Fe2CoNi [P4/mmm, #123] | WC | magnetic moment 5.17 μB/formula unit